Within r2SCANh, K2Ag4S3 (space group C2/m) is found to have a net magnetic moment of 0.00 μB/formula unit. Within r2SCAN, LaCr3Sn (space group Pmma) is found to have a magnetic moment of 0.00 μB/formula unit. CoNiCu (space group I4mm) was studied in SCAN (remark: another spin order may be lower), where its net magnetic moment equals 2.43 μB per formula unit. Within r2SCAN+rVV10, Ba3Ge4Te (space group I4/mcm) is found to have a total magnetization of 0.00 μB per formula unit. Within r2SCAN, Y2RhPd (space group Fm-3m) is found to have a total magnetization of 0.00 μB per formula unit. NbTiO4 (space group I-4m2) was studied in optB86b-vdW+U, where its magnetic moment equals 0.78 μB/formula unit. Ag3Hg2In3Te8 (space group P-4) was studied in r2SCAN, where its total magnetic moment per formula unit equals 0.00 μB. Within r2SCAN+rVV10, Cs2ScCuP2 (space group P-4m2) is found to have a net moment of 0.00 μB/formula unit. K2Fe6O11 (space group P1) was studied in r2SCAN+U, where its total magnetic moment equals 0.00 μB per formula unit. Within HSE06+D3, spinel Lu2CdSe4 is found to have a magnetic moment per formula unit of 0.00 μB. KV3O8 (space group P21/m) was studied in r2SCAN, where its net moment per formula unit equals 0.00 μB. Within r2SCAN, NpPt15Al4 (space group Cmmm) is found to have a total spin moment of 0.04 μB/formula unit. Within r2SCAN, K2LiCoH6 (space group Fm-3m) is found to have a magnetic moment of 0.00 μB per formula unit. cubic cesium lead tribromide was studied in r2SCAN, where its total magnetization equals 0.00 μB per formula unit. Within PBEsol, Ru2FeSn (space group Fm-3m) is found to have a net magnetic moment of 4.10 μB per formula unit. Ti3V (space group Cmcm) was studied in r2SCAN, where its total spin moment equals 0.00 μB per formula unit. Within PBE+U, Mg2Cr3AlO8 (space group C2/m) (remark: another spin order may be lower) is found to have a total spin moment of 3.00 μB/formula unit. Within r2SCAN+rVV10, Y6UO12 (space group R-3) is found to have a magnetic moment of 0.00 μB per formula unit. SnNbO4 (space group Cm) was studied in r2SCAN, where its total spin moment per formula unit equals 0.00 μB. CaMn2O2(PO4)2 (space group Fddd) was studied in r2SCAN+U, where its magnetic moment equals 0.00 μB/formula unit. Li6V2CrF18 (space group C2/m) was studied in r2SCAN (remark: another spin order may be lower), where its net moment per formula unit equals 4.00 μB. Within r2SCAN, Tm3YS6 (space group R3) (remark: 4f moments left out) is found to have a net magnetic moment per f.u. of 0.00 μ_B. Within r2SCAN, WReSSe3 (space group P3m1) (remark: another spin order may be lower) is found to have a magnetic moment per formula unit of 0.92 μB. Within r2SCAN+D4, LuAgSe2 (space group I4_1md) is found to have a net magnetic moment of 0.00 μB/formula unit.